First-principles data

r2SCAN meta-GGA gives Au2PtMg6 (space group #189) an interband ε_2 at 0.5 eV of 106, an interband ε_2 at 0.75 eV of 63, an interband ε_2 at 1 eV of 34, an interband ε_2 at 1.25 eV of 22, an interband ε_2 at 1.5 eV of 21 and an interband ε_2 at 2 eV of 16.
r2SCAN meta-GGA gives Cu3PdLa2 (space group #69) an interband ε_2 at 0.5 eV of 42, an interband ε_2 at 0.75 eV of 43, an interband ε_2 at 1 eV of 43, an interband ε_2 at 1.25 eV of 34, an interband ε_2 at 1.5 eV of 18 and an interband ε_2 at 2 eV of 7.5.
r2SCAN meta-GGA predicts that Sc4CS (space group #74) has an interband ε_2 at 3 eV of 7.9 and an interband ε_2 at 5 eV of 6.5.
r2SCAN meta-GGA predicts that TaNb2Zn (space group P4mm) has an interband ε_2 at 0.5 eV of 53, an interband ε_2 at 0.75 eV of 43, an interband ε_2 at 1 eV of 46, an interband ε_2 at 1.25 eV of 43, an interband ε_2 at 1.5 eV of 37 and an interband ε_2 at 2 eV of 26.
r2SCAN meta-GGA gives BaMg2AgGe (space group I4mm) an interband ε_2 at 3 eV of 11 and an interband ε_2 at 5 eV of 4.9.
r2SCAN+rVV10 gives GaZnBa4 (space group #123) an interband ε_2 at 0.5 eV of 49, an interband ε_2 at 0.75 eV of 31, an interband ε_2 at 1 eV of 25, an interband ε_2 at 1.25 eV of 20, an interband ε_2 at 1.5 eV of 14 and an interband ε_2 at 2 eV of 11.
r2SCAN meta-GGA predicts that Pt8Ti2Ge (space group #71) has an interband ε_2 at 3 eV of 25 and an interband ε_2 at 5 eV of 8.2.
r2SCAN meta-GGA predicts that AlGa3Y3Ge2 (space group #189) has an interband ε_2 at 3 eV of 27 and an interband ε_2 at 5 eV of 6.2.
r2SCAN meta-GGA predicts that GaPt2SrSi (space group #129) has an interband ε_2 at 3 eV of 5.4 and an interband ε_2 at 5 eV of 5.1.
r2SCAN meta-GGA predicts that Ga3ZnSc4 (space group #166) has an interband ε_2 at 0.5 eV of 3.9, an interband ε_2 at 0.75 eV of 8.8, an interband ε_2 at 1 eV of 13, an interband ε_2 at 1.25 eV of 28, an interband ε_2 at 1.5 eV of 37 and an interband ε_2 at 2 eV of 27.
r2SCAN meta-GGA predicts that Nb2Co3Ni3 (space group Pmmm) has an interband ε_2 at 0.5 eV of 22, an interband ε_2 at 0.75 eV of 29, an interband ε_2 at 1 eV of 36, an interband ε_2 at 1.25 eV of 46, an interband ε_2 at 1.5 eV of 54 and an interband ε_2 at 2 eV of 49.
r2SCAN meta-GGA gives Th3Ge2 (space group #127) an interband ε_2 at 0.5 eV of 69, an interband ε_2 at 0.75 eV of 58, an interband ε_2 at 1 eV of 39, an interband ε_2 at 1.25 eV of 39, an interband ε_2 at 1.5 eV of 36 and an interband ε_2 at 2 eV of 26.
r2SCAN meta-GGA predicts that Mg2MoRh5B2 (space group P4/mbm) has an interband ε_2 at 0.5 eV of 55, an interband ε_2 at 0.75 eV of 37, an interband ε_2 at 1 eV of 34, an interband ε_2 at 1.25 eV of 27, an interband ε_2 at 1.5 eV of 21 and an interband ε_2 at 2 eV of 19.
r2SCAN meta-GGA gives InVSc2N (space group #123) an interband ε_2 at 0.5 eV of 15, an interband ε_2 at 0.75 eV of 20, an interband ε_2 at 1 eV of 26, an interband ε_2 at 1.25 eV of 17, an interband ε_2 at 1.5 eV of 12 and an interband ε_2 at 2 eV of 22.
r2SCAN meta-GGA predicts that Ca3Ge2N2 (space group P21/m) has an interband ε_2 at 0.5 eV of 2.7, an interband ε_2 at 0.75 eV of 2.5, an interband ε_2 at 1 eV of 0.31, an interband ε_2 at 1.25 eV of 1.0, an interband ε_2 at 1.5 eV of 1.8 and an interband ε_2 at 2 eV of 2.6.
r2SCAN meta-GGA predicts that Ni12Sn3Bi (space group P4/mmm) has an interband ε_2 at 0.5 eV of 30, an interband ε_2 at 0.75 eV of 63, an interband ε_2 at 1 eV of 84, an interband ε_2 at 1.25 eV of 61, an interband ε_2 at 1.5 eV of 46 and an interband ε_2 at 2 eV of 18.
r2SCAN meta-GGA predicts that AgPd14Nb (space group #123) has an interband ε_2 at 3 eV of 13 and an interband ε_2 at 5 eV of 5.7.
r2SCAN meta-GGA predicts that InY2La2 (space group #166) has an interband ε_2 at 3 eV of 8.7 and an interband ε_2 at 5 eV of 4.7.
r2SCAN meta-GGA gives GaZnPt2Ca (space group #119) an interband ε_2 at 0.5 eV of 45, an interband ε_2 at 0.75 eV of 32, an interband ε_2 at 1 eV of 28, an interband ε_2 at 1.25 eV of 23, an interband ε_2 at 1.5 eV of 15 and an interband ε_2 at 2 eV of 13.
r2SCAN meta-GGA gives Cu8Mg3Sc (space group #160) an interband ε_2 at 0.5 eV of 126, an interband ε_2 at 0.75 eV of 50, an interband ε_2 at 1 eV of 38, an interband ε_2 at 1.25 eV of 26, an interband ε_2 at 1.5 eV of 16 and an interband ε_2 at 2 eV of 13.
r2SCAN meta-GGA predicts that Ca2IrAuN (space group P4/mmm) has an interband ε_2 at 0.5 eV of 11, an interband ε_2 at 0.75 eV of 5.4, an interband ε_2 at 1 eV of 8.2, an interband ε_2 at 1.25 eV of 20, an interband ε_2 at 1.5 eV of 21 and an interband ε_2 at 2 eV of 12.
r2SCAN meta-GGA gives Al3Cu7 (space group #12) an interband ε_2 at 3 eV of 12 and an interband ε_2 at 5 eV of 6.8.
r2SCAN meta-GGA predicts that Pd5Mg3 (space group #65) has an interband ε_2 at 3 eV of 9.1 and an interband ε_2 at 5 eV of 4.3.
r2SCAN meta-GGA gives Tb4IrIn (space group F-43m) an interband ε_2 at 0.5 eV of 75, an interband ε_2 at 0.75 eV of 52, an interband ε_2 at 1 eV of 41, an interband ε_2 at 1.25 eV of 33, an interband ε_2 at 1.5 eV of 21 and an interband ε_2 at 2 eV of 15.
r2SCAN meta-GGA predicts that Sc2Ru3Sn (space group Cmmm) has an interband ε_2 at 0.5 eV of 37, an interband ε_2 at 0.75 eV of 28, an interband ε_2 at 1 eV of 24, an interband ε_2 at 1.25 eV of 13, an interband ε_2 at 1.5 eV of 8.9 and an interband ε_2 at 2 eV of 14.
r2SCAN meta-GGA gives Y6IrSe5 (space group C2/m) an interband ε_2 at 3 eV of 5.0 and an interband ε_2 at 5 eV of 8.6.
r2SCAN meta-GGA gives Au3Er (space group #59) an interband ε_2 at 0.5 eV of 67, an interband ε_2 at 0.75 eV of 71, an interband ε_2 at 1 eV of 37, an interband ε_2 at 1.25 eV of 24, an interband ε_2 at 1.5 eV of 18 and an interband ε_2 at 2 eV of 15.
r2SCAN meta-GGA predicts that Ga3RhRu2Sc3 (space group #189) has an interband ε_2 at 0.5 eV of 82, an interband ε_2 at 0.75 eV of 70, an interband ε_2 at 1 eV of 41, an interband ε_2 at 1.25 eV of 27, an interband ε_2 at 1.5 eV of 19 and an interband ε_2 at 2 eV of 16.
r2SCAN meta-GGA predicts that Pt2Rh9Ru (space group #123) has an interband ε_2 at 3 eV of 16 and an interband ε_2 at 5 eV of 3.9.
r2SCAN+rVV10 gives Rh3Ba2 (space group #164) an interband ε_2 at 0.5 eV of 45, an interband ε_2 at 0.75 eV of 32, an interband ε_2 at 1 eV of 37, an interband ε_2 at 1.25 eV of 30, an interband ε_2 at 1.5 eV of 25 and an interband ε_2 at 2 eV of 12.
r2SCAN meta-GGA predicts that ordered Zr0.5Ti0.5Sb0.5As0.5 (space group #186) has an interband ε_2 at 3 eV of 16 and an interband ε_2 at 5 eV of 9.7.
r2SCAN meta-GGA gives GaZnAg2 (space group #225) an interband ε_2 at 3 eV of 8.7 and an interband ε_2 at 5 eV of 2.6.